At the r²SCAN level, ScTaCo2Sb2 (space group Pmn21) shows an electron density of states mass of 3.0 m_e, an effective density of conduction states at 300 K of 1.3e+20 per cm³, a distance to the next conduction band of 0.00 eV, a hole mass of 1.1 m_e, a hole density of states mass of 2.1 m_e and an effective density of valence states at 300 K of 7.8e+19 per cm³.
At the r²SCAN level, Cl6IrLi2 (space group R-3) shows a density of states within about 0.4 eV of the Fermi level of 0.480 states/eV per atom, a spin polarisation near the Fermi level of -48.82 % and a largest spin moment on one atom of 0.559 μB.
At the HSE level, the (100) surface of zinc-blende CuCl (space group F-43m) (ending in half a plane of Cu over Cl, from the bulk band edges) shows a surface electron affinity of 3.36 eV.
According to r²SCAN+rVV10, cubic ZnSe(100) on a normal spinel MgIn2S4(100) substrate has a work of separation of 1.64 J/m², a shortest distance across of 2.31 Å and an interface dipole of 0.440 eV.
According to r²SCAN+rVV10, Cu3NbSTe3 (space group R3m) has an energy above hull of 22 meV/atom, a cohesive energy of 4.14 eV/atom, a density of 5.95 g/cm³ and a formation energy with spin-orbit coupling of -0.411 eV/atom.
At the r²SCAN level, Ag12Ga5Sr2 (space group R-3m) shows a states at the Fermi level of 0.26 per eV per atom.
At the r²SCAN+U level, K2VF5·H2O (space group C2/c) shows a quadrupole coupling size (V) of 11.5 MHz, a highest NQR line (V) of 2.45 MHz, a field gradient Vzz (O) of -13.6 ×10²¹ V/m², a field gradient's asymmetry (O) of 0.65, a quadrupole coupling size (O) of 8.44 MHz and a highest NQR line (O) of 2.37 MHz.
At the AM05 level, CuNTi3 (space group P63/mmc) shows a density of states within about 0.2 eV of the Fermi level of 0.801 states/eV per atom.
According to r²SCAN shifted to the HSE06 gap, CuCd2InS4 (space group I-42m) has a calculated onset above band gap of 0.05 eV, an onset of direct absorption at 10 per μm of 2.86 eV, a direct absorption at 589 nm of 6.3 per μm and an efficiency of an ideal solar cell 0.5 μm thick by direct absorption of 30.8 %.
According to r²SCAN, S2TeZn3 (space group Cc) has a rms displacement at 298 K (Zn, a) of 0.108 Å, a rms displacement at 298 K (Zn, b) of 0.108 Å, a rms displacement at 298 K (Zn, c) of 0.110 Å, a rms displacement at 298 K (Te, a) of 0.093 Å, a rms displacement at 298 K (Te, b) of 0.093 Å and a rms displacement at 298 K (Te, c) of 0.097 Å.
According to r²SCAN, CuS5Y6 (space group C2/m) has a volume of 21.5 Å³ per atom.
According to r²SCAN, As4Ca2IrNi3 (space group P-4m2) has a mean Bader charge (Ca) of 1.41 e, a mean Bader charge (Ni) of -0.09 e, a mean Bader charge (Ir) of -0.73 e and a mean Bader charge (As) of -0.46 e.
According to r²SCAN, Be2H7LiNa2 (space group P-421m) has a volume of 10.1 Å³ per atom.
At the r²SCAN level, O8P2RhSr (space group C2/m) shows a hole mass (along b) of 1.8 m_e and a hole mass (along c) of 30 m_e.
At the GGA-PBEsol level, Ag6AsO8P (space group R3) shows an onset of strong absorption (10 per μm) of 2.536 eV, a reflectance at 589 nm of 17.65 %, a refractive index at 589 nm of 2.404, an extinction coefficient at 589 nm of 0.300, a refractive index at 193 nm of 1.873 and an extinction coefficient at 193 nm of 1.111.
According to r²SCAN+rVV10, C16H24AgKN4O12 (space group I4/m) has a bulk modulus of 20 GPa.
According to r²SCAN, the germanium–manganese anti-site defect pair in L12 GeMn3 (charge: 0) has an energy to exchange two nearby atoms of 1.11 eV.
According to HSE, Br4Cl3Nb3Se (space group P3m1) has a calculated least direct gap of 1.65 eV and a calculated band gap with spin-orbit coupling of 1.65 eV.
According to r²SCAN, La2AuAl7 (space group P4mm) has a plasma frequency of 2.58 eV, a rms Fermi velocity of 4.85 ×10⁵ m/s, a resistivity times mean free path of 38.5 ×10⁻¹⁶ Ω m², a lowest plasma frequency of 2.12 eV, a highest plasma frequency of 2.78 eV and a resistivity times mean free path along best axis of 34.6 ×10⁻¹⁶ Ω m².
At the r²SCAN level, S24SnV16 (space group P-1) shows a magnetic moment of 0.00 μB per atom.
According to Boltzmann equation in r²SCAN+rVV10, CrH2O4V (space group Pmn21) has a share of the lattice thermal conductivity that is tunnelling between modes at 300 K by the Boltzmann equation in r2SCAN of 1.97 % and a mean width of the phonons, as a share of their frequency, in r2SCAN with dispersion forces at 300 K of 1.3 %.
At the r²SCAN level, AgPt2Y3 (space group Cmmm) shows a resistivity times mean free path along worst axis of 14.1 ×10⁻¹⁶ Ω m².
At the HSE06 + spin-orbit coupling level, holes in Sr3AlO4F (space group I4/mcm) shows a Seebeck coefficient at 900 K (doping 1e+18 per cm³) of 794 μV/K, a Seebeck coefficient at 900 K (doping 1e+19 per cm³) of 596 μV/K, a Seebeck coefficient at 900 K (doping 1e+20 per cm³) of 398 μV/K and a Seebeck coefficient at 900 K (doping 1e+21 per cm³) of 200 μV/K.
According to HSE, Rb2GaAlSe4 (space group Fddd) has a calculated band gap of 3.30 eV.
According to r²SCAN, B7Co4Nb3 (space group Cmcm) (remark: the magnetic order is undecided) has a magnetic moment of 0.09 μB per atom.
At the r²SCAN level, La2Pt4InSi3 (space group P-4m2) shows an elastic constant (C11) of 199 GPa, an elastic constant (C12) of 93.6 GPa, an elastic constant (C13) of 124 GPa, an elastic constant (C33) of 196 GPa, an elastic constant (C44) of 57.9 GPa and an elastic constant (C66) of 25.9 GPa.
According to r²SCAN+U, KCeCdBr6 (space group P-31c) has a magnetisation of 0.035 T.
According to GFN1-xTB (tight binding), BGa3P4 (space group Amm2) has a lowest optical phonon at the zone centre (negative if imaginary) of 70.10 cm⁻¹.
At the HSE level, Mg4ZnSe5 (space group R3m) (at 6 GPa) shows a calculated smallest direct gap of 3.393 eV.
At the r²SCAN level, Na8CmO6 (space group P-1) shows a mean Bader charge (Na) of 0.83 e, a mean Bader charge (Cm) of 2.19 e and a mean Bader charge (O) of -1.48 e.
At the r²SCAN, against HSE06's band edges level, tin incorporated on the antimony sublattice in NbO8Sb3 (space group P1) shows a defect's donor level, below the conduction-band bottom of 1.69 eV, a defect's acceptor level, above the valence-band top of 1.51 eV and a defect's deepest level, from the nearer band edge of 1.51 eV.
At the r²SCAN level, Mg6SnZn5 (space group Immm) shows a nearest neighbours (Mg–Zn) of 2.81 Å and a nearest neighbours (Zn–Sn) of 3.03 Å.